Computed values

Calculations on Bi3GaHf2 (space group No. 115) with r²SCAN+rVV10 yield a volume of the conventional unit cell (6 atoms) of 142.5 Å³ and a volume per atom of 23.75 Å³.
With DFT-r2SCAN, we obtain for Pb4SSnTe4 (space group No. 107) a cell volume of 666.6 Å³ and a number of atoms in the cell of 20.
With PET-MAD-S 1.6 (machine-learned potential), we obtain for AgAuCl6Fr2 (space group No. 139) a volume of the unit cell (20 atoms) of 572.8 Å³.
Calculations on LiNNi (space group No. 187) with DFT-PBE yield a unit cell volume of 39.09 Å³, a number of formula units Z of 1 and a volume per atom of 13.03 Å³.
Calculations on Ga2SnTe (space group No. 122) with HSEsol yield a volume of the conventional unit cell (Z = 4) of 465.0 Å³ and a volume per atom of 29.06 Å³.
Calculations on NiSr2 (space group No. 164) with r²SCAN+rVV10 yield a conventional cell volume of 220.6 Å³ and a number of atoms in the cell of 6.
Calculations on NiW2 (space group Fm-3m) with EAM (force field) yield a unit cell volume of 202.8 Å³, a number of formula units Z of 4 and a volume per atom of 16.90 Å³.
Calculations on NiCu (space group C2/m) with EAM (force field) yield a unit cell volume (4 atoms) of 45.30 Å³.
With SevenNet-l3i5+D3(BJ) (machine-learned potential), we obtain for Hf3ZrS8 (space group Pmm2) a unit-cell volume of 242.0 Å³, a number of atoms in the cell of 12 and a volume per atom of 20.16 Å³.
With r²SCAN+rVV10, we obtain for AgS2Y (space group No. 113) a unit-cell volume of 172.7 Å³ and a number of atoms in the cell of 8.
With SevenNet-0 (machine-learned potential), we obtain for Hf2Si4TiV (space group No. 6) a volume of the conventional unit cell (8 atoms) of 126.4 Å³ and a volume per atom of 15.80 Å³.
Calculations on AsRhSb (space group No. 198) with DFT-PBE yield a cell volume of 241.7 Å³ and a number of atoms in the cell of 12.
Calculations on Cd2HgS3 (space group No. 139) with DFT (LDA) yield a unit cell volume (Z = 2) of 232.6 Å³.
With DFT-r2SCAN, we obtain for Al2LiO4 (space group No. 227) a conventional cell volume (56 atoms) of 519.1 Å³ and a volume per atom of 9.270 Å³.
Calculations on AgBF4 (space group No. 88) with DFT-PBE yield a unit-cell volume of 318.7 Å³, a number of atoms in the cell of 24 and a volume per atom of 13.28 Å³.
Calculations on TaMo3 (space group Pm-3n) with EAM (force field) yield a volume of the conventional unit cell of 132.1 Å³ and a number of formula units Z of 2.
Calculations on marcasite-type FeSe2 (space group Pnnm) with DFT (LDA) (remark: doubtful) yield a unit cell volume (6 atoms) of 94.25 Å³.
With DFT-r2SCAN, we obtain for Ag3O4V (space group No. 15) a cell volume of 462.4 Å³, a number of atoms in the cell of 32 and a volume per atom of 14.45 Å³.
With PET-MAD-S 1.6+D3(BJ) (machine-learned potential), we obtain for Cl6HgPb (space group No. 148) a volume of the conventional unit cell (hexagonal axes) of 621.8 Å³ and a number of atoms in the cell of 24.
With DFT-PBE, we obtain for Be13Cu2Sc3 (space group No. 191) a volume of the unit cell (18 atoms) of 196.4 Å³.
Calculations on Pt3RuY4 (space group No. 123) with DFT-r2SCAN yield a unit-cell volume (Z = 1) of 165.6 Å³.
Calculations on LiPt2Au9 (space group P-3m1) with DFT-PBEsol yield a unit cell volume (Z = 1) of 196.1 Å³.
Calculations on GeScSbSe4 (space group R3m) with PBE+D3(BJ) yield a conventional cell volume (hexagonal axes) of 495.3 Å³, a number of atoms in the cell of 21 and a volume per atom of 23.58 Å³.
With r²SCAN+rVV10, we obtain for cubic O4Ru a unit cell volume of 573.6 Å³ and a number of formula units Z of 8.